{"formula": "FeB-type YPt", "xc": "PBEsol", "volume of the unit cell (Z = 4) [Å³]": 170.9}
{"formula": "CaLuAlO4", "sg": "I4mm, No. 107", "xc": "r2SCAN", "conventional cell volume (14 atoms) [Å³]": 152.9}
{"formula": "CmAt2", "sg": "R3m, No. 160", "xc": "r2SCAN+rVV10", "unit-cell volume (hexagonal axes, 9 atoms) [Å³]": 355.8}
{"formula": "Li2ScAlO4", "sg": "P-3m1", "xc": "r2SCAN", "volume of the unit cell (8 atoms) [Å³]": 88.90}
{"formula": "ordered BiSb3Se2.5S0.5Te3", "sg": "Pm, No. 6", "xc": "LDA", "conventional cell volume (20 atoms) [Å³]": 572.1}
{"formula": "MoRuGe", "sg": "P-6m2, No. 187", "xc": "MACE-MPA-0 (machine-learned potential)", "volume of the conventional unit cell (Z = 1) [Å³]": 44.16, "volume per atom [Å³]": 14.72}
{"formula": "Cd4MnFe4Al6S20", "sg": "R-3m, No. 166", "xc": "r2SCAN", "unit cell volume (hexagonal axes, 210 atoms) [Å³]": 4082}
{"formula": "rhombohedral perovskite BiAlO3", "xc": "HSE06", "cell volume V (hexagonal axes) [Å³]": 333.0, "number of formula units Z": 6, "volume per atom [Å³]": 11.10}
{"formula": "RbK2InCl4", "sg": "P2/m, No. 10", "xc": "PET-OMAD-S (machine-learned potential)", "conventional cell volume (Z = 1) [Å³]": 253.0, "volume per atom [Å³]": 31.62}
{"formula": "ordered Cs0.5Na0.5TlCl2", "sg": "Imma, No. 74", "xc": "r2SCAN+rVV10", "cell volume (32 atoms) [Å³]": 1034}
{"formula": "K2CoFeO4", "sg": "I-4, No. 82", "xc": "r2SCAN+U", "unit cell volume (16 atoms) [Å³]": 243.4}
{"formula": "ScMgCu10", "sg": "Pmmm, No. 47", "xc": "r2SCAN", "volume of the conventional unit cell (12 atoms) [Å³]": 163.4}
{"formula": "Ca4Rh3", "sg": "C2/c, No. 15", "xc": "r2SCAN", "cell volume V [Å³]": 685.2, "number of formula units Z": 4, "volume per atom [Å³]": 24.47}
{"formula": "CaPtP", "sg": "P63/mmc, No. 194", "xc": "PET-OMat-S (machine-learned potential)", "volume of the conventional unit cell [Å³]": 121.8, "number of formula units Z": 2}
{"formula": "Th3InC2", "sg": "P63/mmc, No. 194", "xc": "r2SCAN", "unit cell volume (Z = 2) [Å³]": 283.7}
{"formula": "K2CaCd2Te4", "sg": "C2/m", "xc": "MACE-MPA-0 (machine-learned potential)", "cell volume V [Å³]": 656.4, "number of atoms in the cell": 18, "volume per atom [Å³]": 36.47}
{"formula": "Co4Pt5In", "sg": "P4/mmm", "xc": "PBEsol", "volume of the conventional unit cell (Z = 1) [Å³]": 137.6}
{"formula": "BaCo4N2", "sg": "P-1", "xc": "r2SCAN", "unit cell volume [Å³]": 300.5, "number of formula units Z": 3, "volume per atom [Å³]": 14.31}
{"formula": "Na2VGe3O9", "sg": "P63/m", "xc": "PBE+U", "volume of the unit cell [Å³]": 410.4, "number of formula units Z": 2, "volume per atom [Å³]": 13.68}
{"formula": "CsPdBr3", "sg": "C2/m, No. 12", "xc": "PET-OMat-S (machine-learned potential)", "volume of the unit cell (20 atoms) [Å³]": 813.9, "volume per atom [Å³]": 40.69}
{"formula": "Cr3Ir", "sg": "Pm-3n, No. 223", "xc": "PET-OMat-S (machine-learned potential)", "unit cell volume (Z = 2) [Å³]": 100.8, "volume per atom [Å³]": 12.59}
{"formula": "Mg2Cd3ZnSe6", "sg": "C222, No. 21", "xc": "LDA", "cell volume (24 atoms) [Å³]": 623.4}
{"formula": "AgPdSn", "sg": "Amm2", "xc": "r2SCAN", "unit cell volume [Å³]": 110.9, "number of atoms in the cell": 6}
{"formula": "HgInP2", "sg": "P-4m2, No. 115", "xc": "r2SCAN+rVV10", "volume of the conventional unit cell [Å³]": 99.84, "number of atoms in the cell": 4}
{"formula": "ZrRe15O32", "sg": "C2", "xc": "r2SCAN", "cell volume V [Å³]": 1013, "number of formula units Z": 2}
{"formula": "SrYAu2Cu2", "sg": "P-3m1, No. 164", "xc": "r2SCAN", "unit cell volume (6 atoms) [Å³]": 131.9}
{"formula": "Ba2TiTaO6", "sg": "P4/mmm", "xc": "PBE", "volume of the conventional unit cell [Å³]": 135.5, "number of formula units Z": 1, "volume per atom [Å³]": 13.55}
{"formula": "MoPdGeSi", "sg": "Pmn21, No. 31", "xc": "HISS", "cell volume (8 atoms) [Å³]": 118.9}
{"formula": "AgSnF6", "sg": "P-1, No. 2", "xc": "MACE-MPA-0 (machine-learned potential)", "unit cell volume [Å³]": 134.0, "number of atoms in the cell": 8}
{"formula": "MoCo3Si4", "sg": "R3, No. 146", "xc": "r2SCAN", "conventional cell volume (hexagonal axes, 24 atoms) [Å³]": 282.5}
{"formula": "Y2Zn17", "sg": "R-3m", "xc": "PET-OMat-S (machine-learned potential)", "unit-cell volume (hexagonal axes, Z = 3) [Å³]": 918.6, "volume per atom [Å³]": 16.12}
{"formula": "SnGe", "sg": "F-43m, No. 216", "xc": "PET-OMAD-S (machine-learned potential)", "unit cell volume [Å³]": 228.1, "number of formula units Z": 4}